Calculated properties

At the r2SCAN level, rhombohedral SSc₂Se (R3m, #160) shows a total spin moment per formula unit of 0.00 μB.
According to r²SCAN+SOC, cubic H₆Rb₃Re (Fm-3m, #225) (remark: another spin order may be lower) has a magnetic moment per formula unit of 1.96 μB.
According to r2SCAN, monoclinic NaO₆RhSmTa (P2₁/m, #11) (remark: 4f moments left out) has a magnetic moment of 0.00 μB per formula unit.
According to r²SCAN+D4, Ge3MoTe3O2F16 (C2) has a net magnetic moment of 0.00 μB/formula unit.